| Crystal | Space group | Method | Result |
|---|---|---|---|
| full-Heusler SnNbNi2 | - | DFT (r2SCAN) | Ni 3d partial density of states at the Fermi level per eV per Ni atom 0.38; Nb 4d partial density of states at the Fermi level per eV per Nb atom 0.99; Sn 5s partial density of states at the Fermi level per eV per Sn atom 0.010; Sn 5p partial density of states at the Fermi level per eV per Sn atom 0.17 |
| Ga3Pt12Ge | #123 | DFT (r2SCAN) | Pt 5d partial density of states at the Fermi level per eV per Pt atom 0.70; Ga 4s partial density of states at the Fermi level per eV per Ga atom 0.011; Ga 4p partial density of states at the Fermi level per eV per Ga atom 0.013; Ge 4s partial density of states at the Fermi level per eV per Ge atom 0.001; Ge 4p partial density of states at the Fermi level per eV per Ge atom 0.016 |
| Cs3EuP2S8 | P21 | r2SCAN+rVV10 | Eu 5d partial density of states at the Fermi level per eV per Eu atom 0.051; Eu 4f partial density of states at the Fermi level per eV per Eu atom 2.58; P 3p partial density of states at the Fermi level per eV per P atom 0.004; S 3p partial density of states at the Fermi level per eV per S atom 0.33 |
| RuTa2Te4 | #2 | r2SCAN+rVV10 | Ru 4d partial density of states at the Fermi level per eV per Ru atom 0.51; Ta 5d partial density of states at the Fermi level per eV per Ta atom 0.79; Te 5s partial density of states at the Fermi level per eV per Te atom 0.013; Te 5p partial density of states at the Fermi level per eV per Te atom 0.18 |
| Zr2Sb | #12 | DFT (r2SCAN) | Zr 4d partial density of states at the Fermi level per eV per Zr atom 0.71; Sb 5s partial density of states at the Fermi level per eV per Sb atom 0.007; Sb 5p partial density of states at the Fermi level per eV per Sb atom 0.062 |
| AuCu3La2Ge4 | #115 | DFT (r2SCAN) | La 5d partial density of states at the Fermi level per eV per La atom 0.41; La 4f partial density of states at the Fermi level per eV per La atom 0.091; Cu 3d partial density of states at the Fermi level per eV per Cu atom 0.13; Au 5d partial density of states at the Fermi level per eV per Au atom 0.13; Ge 4s partial density of states at the Fermi level per eV per Ge atom 0.032; Ge 4p partial density of states at the Fermi level per eV per Ge atom 0.35 |
| Er5Si4 | P21/c | DFT (r2SCAN) | Er 5d partial density of states at the Fermi level per eV per Er atom 0.62; Si 3p partial density of states at the Fermi level per eV per Si atom 0.14 |
| Nb4PdS8 | #194 | DFT (r2SCAN) | Pd 4d partial density of states at the Fermi level per eV per Pd atom 1.41; Nb 4d partial density of states at the Fermi level per eV per Nb atom 0.97; S 3p partial density of states at the Fermi level per eV per S atom 0.32 |
| Fe3Ni4 | I4/mmm | DFT (r2SCAN) | Fe 3d partial density of states at the Fermi level per eV per Fe atom 0.28; Ni 3d partial density of states at the Fermi level per eV per Ni atom 0.91 |
| RuNb3Ta4 | #123 | DFT (r2SCAN) | Ta 5d partial density of states at the Fermi level per eV per Ta atom 0.76; Nb 4d partial density of states at the Fermi level per eV per Nb atom 0.94; Ru 4d partial density of states at the Fermi level per eV per Ru atom 0.47 |
| Ga8Ag2Ir | #12 | DFT (r2SCAN) | Ir 5d partial density of states at the Fermi level per eV per Ir atom 0.25; Ag 4d partial density of states at the Fermi level per eV per Ag atom 0.051; Ga 4s partial density of states at the Fermi level per eV per Ga atom 0.058; Ga 4p partial density of states at the Fermi level per eV per Ga atom 0.20 |
| Mo3BaTe3 | #176 | r2SCAN+rVV10 | Ba 5d partial density of states at the Fermi level per eV per Ba atom 0.45; Mo 4d partial density of states at the Fermi level per eV per Mo atom 0.68; Te 5s partial density of states at the Fermi level per eV per Te atom 0.015; Te 5p partial density of states at the Fermi level per eV per Te atom 0.048 |
| MnMo3Zr2 | #166 | DFT (r2SCAN) | Zr 4d partial density of states at the Fermi level per eV per Zr atom 0.70; Mo 4d partial density of states at the Fermi level per eV per Mo atom 0.55; Mn 3d partial density of states at the Fermi level per eV per Mn atom 0.56 |
| NiPdAuIn | Pmmm | DFT (r2SCAN) | Ni 3d partial density of states at the Fermi level per eV per Ni atom 0.32; Pd 4d partial density of states at the Fermi level per eV per Pd atom 0.095; Au 5d partial density of states at the Fermi level per eV per Au atom 0.039; In 5s partial density of states at the Fermi level per eV per In atom 0.091; In 5p partial density of states at the Fermi level per eV per In atom 0.17 |
| Ag7Te2Se2 | #8 | DFT (r2SCAN) | Ag 4d partial density of states at the Fermi level per eV per Ag atom 0.16; Te 5s partial density of states at the Fermi level per eV per Te atom 0.008; Te 5p partial density of states at the Fermi level per eV per Te atom 1.10; Se 4p partial density of states at the Fermi level per eV per Se atom 0.62 |
| Mg2Rh6N | Fm-3m | DFT (r2SCAN) | Rh 4d partial density of states at the Fermi level per eV per Rh atom 0.80; N 2p partial density of states at the Fermi level per eV per N atom 0.17 |
| Ga4Ag2Sr3 | #12 | DFT (r2SCAN) | Sr 4d partial density of states at the Fermi level per eV per Sr atom 0.41; Ag 4d partial density of states at the Fermi level per eV per Ag atom 0.061; Ga 4s partial density of states at the Fermi level per eV per Ga atom 0.028; Ga 4p partial density of states at the Fermi level per eV per Ga atom 0.60 |
| Rh4BaO8 | #166 | DFT (r2SCAN) | Ba 5d partial density of states at the Fermi level per eV per Ba atom 0.022; Rh 4d partial density of states at the Fermi level per eV per Rh atom 0.64; O 2p partial density of states at the Fermi level per eV per O atom 0.20 |
| Ni6PdPt5 | Immm | DFT (r2SCAN) | Ni 3d partial density of states at the Fermi level per eV per Ni atom 1.38; Pd 4d partial density of states at the Fermi level per eV per Pd atom 0.51; Pt 5d partial density of states at the Fermi level per eV per Pt atom 0.54 |
| Pt6ZrHf | #123 | DFT (r2SCAN) | Hf 5d partial density of states at the Fermi level per eV per Hf atom 0.043; Zr 4d partial density of states at the Fermi level per eV per Zr atom 0.079; Pt 5d partial density of states at the Fermi level per eV per Pt atom 0.020 |
| AuPtZr | #107 | DFT (r2SCAN) | Zr 4d partial density of states at the Fermi level per eV per Zr atom 0.54; Pt 5d partial density of states at the Fermi level per eV per Pt atom 0.13; Au 5d partial density of states at the Fermi level per eV per Au atom 0.034 |
| Mn5KSe8 | #12 | DFT (r2SCAN) | Mn 3d partial density of states at the Fermi level per eV per Mn atom 0.30; Se 4p partial density of states at the Fermi level per eV per Se atom 0.53 |
| Mn2La2RaO7 | #139 | r2SCAN+U | Ra 6d partial density of states at the Fermi level per eV per Ra atom 0.002; La 5d partial density of states at the Fermi level per eV per La atom 0.006; La 4f partial density of states at the Fermi level per eV per La atom 0.003; Mn 3d partial density of states at the Fermi level per eV per Mn atom 0.23; O 2p partial density of states at the Fermi level per eV per O atom 0.062 |
| CuPt5Mn2 | #139 | DFT (r2SCAN) | Mn 3d partial density of states at the Fermi level per eV per Mn atom 0.19; Pt 5d partial density of states at the Fermi level per eV per Pt atom 0.49; Cu 3d partial density of states at the Fermi level per eV per Cu atom 0.14 |